crystal	space group	method	B$_{0}$ [GPa]
Ag$_{3}$AsSe$_{4}$	P$\bar{4}$3m, #215	SG4	57
MnAl$_{3}$ intermetallic	P6$_{3}$/mmc, #194	DFT-r2SCAN	94
barium iron arsenide Ba$_{2}$FeAs$_{2}$	Ibam, #72	r²SCAN+rVV10	43
ScAu$_{4}$Zn$_{3}$ intermetallic	P4/mmm, #123	DFT-r2SCAN	124
Al2S3	R-3c	r²SCAN+rVV10	108
lanthanum vanadium oxide La$_{3}$V$_{4}$O$_{12}$	P2$_{1}$/m, #11	DFT-r2SCAN	191
barium calcium lead sulfide Ba$_{2}$CaPbS$_{4}$	P2/m, #10	DFT-PBEsol	53
TmRh6Si4	P-6m2	DFT-r2SCAN	223
barium bismuth oxide Ba$_{3}$Bi$_{2}$O$_{6}$	I4/mmm, #139	DFT-r2SCAN	78
zirconium silicide ZrSi$_{2}$	P4$_{2}$/nmc, #137	DFT-r2SCAN	131
niobium tungsten boride Nb$_{2}$WB$_{2}$	P4/mbm, #127	DFT-r2SCAN	286
PbTi$_{2}$SnW$_{2}$O$_{12}$	Pc, #7	DFT-r2SCAN	119
triclinic RuP$_{4}$	-	DFT-r2SCAN	157
V$_{3}$Fe intermetallic	Pm$\bar{3}$n, #223	DFT-r2SCAN	184
strontium antimonide SrSb	P6$_{3}$/mmc, #194	r²SCAN+rVV10	38
YTi2Rh3	P4/mmm	DFT-r2SCAN	161